Crystal  Symmetry  Case  Functional  Remark  Result
orthorhombic Y2Cu2Ge3  Cmcm, orthorhombic  -  r²SCAN  -  theoretical density 6.83 g cm⁻³; ΔE vs. competing phases 12 meV/atom; cohesive energy E_c 4.63 eV atom⁻¹; density of states at the Fermi energy 0.22 per eV per atom
trigonal CsSrIrCl6  P312, trigonal  -  r2SCAN+rVV10  -  Ir–Cl nearest-neighbor distance 2.36 Å; Sr–Cl nearest-neighbor distance 2.87 Å; Cs–Cl nearest-neighbor distance 3.42 Å
monoclinic Hg2In4Sn2SeS11  C2/m, monoclinic  (11-2) surface  r2SCAN+rVV10  -  specific surface energy 0.45 J/m2
trigonal Ti3Se2S4  P3m1, trigonal  -  r2SCAN+rVV10  -  onset of interband transitions 0.49 eV; solar energy absorption of an opaque layer 59 %; T_vis of a 10 nm film 42 %; hyperbolic window width 0.00 eV; average imaginary part of the interband relative permittivity (800–2500 nm) 11
orthorhombic CsBeAsO4  Pna21, orthorhombic  -  r²SCAN  -  number of electrons in occupied 5p states per Cs atom 5.9; band center ε_5p − E_VBM of occupied Cs states -6.00 eV; number of electrons in occupied 4s states per As atom 0.5; band center ε_4s − E_VBM of occupied As states -8.50 eV; number of electrons in occupied 4p states per As atom 1.2; band center ε_4p − E_VBM of occupied As states -4.69 eV
orthorhombic BaSn2S5  Pccn, orthorhombic  r2SCAN+rVV10 optimized structure  PBE0  -  calculated minimum vertical gap between the valence and conduction bands 3.24 eV
tetragonal AgBi(SeO4)2  I-4, tetragonal  -  r²SCAN  -  VB1–VB2 splitting 0.29 eV
Nb4O5 (100) on Ba2BiSbO6 (11-20)  -  -  r2SCAN+rVV10  this method failed a lab check: work of separation  work of separation (WoS) 3.34 J/m2
orthorhombic Ca2AgAu2Zn  Ibam, orthorhombic  -  r²SCAN  -  main component V_zz of the EFG tensor at Ca 0.45 ×10²¹ V/m²; EFG asymmetry parameter η at the Ca site 0.48; Ca quadrupolar coupling magnitude 0.445 MHz; highest-frequency Ca NQR line 0.093 MHz; main component V_zz of the EFG tensor at Ag 1.98 ×10²¹ V/m²; EFG asymmetry parameter η at the Ag site 0.83
amorphous SiBC3.556 (density 2.051 g/cm³)  -  -  r2SCAN+rVV10  a learned potential made the glass  Young's modulus of elasticity 168.763 GPa; average number of nearest neighbors per atom 3.352; avg. bond length 1.686 Å; formation energy 0.472 eV atom⁻¹; pressure -4.054 GPa
orthorhombic Dy2CuGe6  Amm2, orthorhombic  -  r²SCAN  -  main component V_zz of the EFG tensor at Cu -1.02 ×10²¹ V/m²; EFG asymmetry parameter η at the Cu site 0.25; Cu quadrupolar coupling magnitude 5.44 MHz; highest-frequency Cu NQR line 2.75 MHz
orthorhombic Ba2BiInSe5  Cmc21, orthorhombic  La-for-Ba substitution (La_Ba), 4a site, fractional coordinates 0, 0.11, 0, growth limit where the defect forms most readily  r2SCAN+rVV10 with HSE06 band edges  -  formation energy ΔE_f with the Fermi level at the center of the bandgap -0.19 eV
rhombohedral TiAlN2  R-3m, rhombohedral  (11-20) surface, 5.8 Å thin film  PBEsol  -  calculated E_g 0.00 eV
monoclinic Cu2HfTe2Se  C2/m, monoclinic  Cu antisite on the Hf site (Cu_Hf), growth conditions most conducive to defect formation  r2SCAN with HSE06 band edges  further charges may be stable  formation energy ΔE_f with the Fermi level at the center of the bandgap 1.01 eV
tetragonal Mn2Rh2Co2AlGa  P-4m2, tetragonal  1:1 superlattice  PBEsol  -  average volume per atom 12.3 Å^3/atom
trigonal MnPtTiO6  P-31c, trigonal  -  r2SCAN+U  -  m* of holes parallel to the (001) plane 5.3 m_e; hole mass parallel to the c-axis 1.7 m_e
CSi7  C2/m  (100) surface, 11.2 Å film  r²SCAN  -  electron work function 4.49 eV
hexagonal LiTcO4·3H2O  P63mc, hexagonal  -  r2SCAN+rVV10  -  elastic stiffness constant C11 72.2 GPa; elastic stiffness constant C12 28.1 GPa; elastic stiffness constant C13 11.5 GPa; elastic stiffness constant C33 34.6 GPa; elastic stiffness constant C44 13.3 GPa
hexagonal Nb4GaGeC2  P-6m2, hexagonal  -  r²SCAN  -  real dielectric function ε_1(633 nm) 3.7; dielectric loss factor ε″ at 633 nm wavelength 18
orthorhombic Sr2IrCuN2  Pmmm, orthorhombic  -  MACE-MPA-0 (machine-learned potential)  -  lowest optical phonon frequency at Γ (imaginary shown as negative) 51.23 cm⁻¹
tetragonal Li2HgGeO4  I-42m, tetragonal  -  HSE06  -  calculated E_g 2.54 eV
amorphous SiO2  -  Co-for-Si substitution (Co_Si), arithmetic mean over sites  HSE06  this method missed its lab check; a learned potential made the glass; HSE06 spreads holes too much in silica  vertical level position in the gap measured from E_V, charge change +1 to 0 1.60 eV; vertical charge transition level below the CBM, charge +1 to 0 5.89 eV; vertical level position in the gap measured from E_V, charge change 0 to -1 3.70 eV; vertical charge transition level below the CBM, charge 0 to -1 3.79 eV; vertical level position in the gap measured from E_V, charge change -1 to 0 1.70 eV; vertical charge transition level below the CBM, charge -1 to 0 5.80 eV
NaPO3NH3  P63  F on O's site  r2SCAN with HSE06 band edges  -  zero-phonon energy for hole capture at a centre of charge -1 4.28 eV; reorganisation energy λ for hole capture by a centre of charge -1 1.87 eV; mean energy of the phonons coupled to hole capture by a centre of charge -1 97 meV; lower bound on the Huang–Rhys factor S for hole capture in charge state -1 19.3; classical hole capture barrier (q = -1) 0.78 eV; peak emission energy E_em for hole capture at charge -1 (if radiative) 2.41 eV
hexagonal Ta2GaB  P63/mmc, hexagonal  -  r²SCAN  -  interband imaginary permittivity ε″ at 0.5 eV 27; interband imaginary permittivity ε″ at 0.75 eV 26; interband imaginary permittivity ε″ at 1 eV 24; interband imaginary permittivity ε″ at 1.25 eV 24; interband imaginary permittivity ε″ at 1.5 eV 21; interband imaginary permittivity ε″ at 2 eV 18
Ni3Ti-type HfPt3  -  -  r²SCAN  -  net spin moment 0.00 μB/atom
monoclinic PbPu2Cl8  C2/m, monoclinic  -  HSE06  -  calculated E_g 3.48 eV
tetragonal MnNi2InN  P4/mmm, tetragonal  -  PBEsol+DMFT  -  largest persistent d-electron local moment in the paramagnet 2.719 μ_B; maximum equal-time d-shell moment 3.065 μ_B
tetragonal Ti4CO  I41md, tetragonal  -  r²SCAN  -  incompressibility 196 GPa
triclinic CsHgAsO4  P-1, triclinic  -  r²SCAN  -  average volume per atom 19.7 Å^3/atom
rhombohedral Ti3VTe6  R-3, rhombohedral  -  r2SCAN+rVV10  -  elastic stiffness constant C15 4.1 GPa
tetragonal Ga4NP2As  I-42m, tetragonal  +5.4% shear, axes [110] and [001]  r²SCAN  -  strain energy E_s 13.68 meV/atom; shear stress component 4.474 GPa
monoclinic AgZrGe2O7  C2, monoclinic  -  r²SCAN  has imaginary modes  most negative vibrational frequency of the lattice -27 cm⁻¹; largest phonon frequency in the Brillouin zone 933 cm⁻¹; zone-center wavenumber ν_LO of the highest longitudinal mode 931 cm⁻¹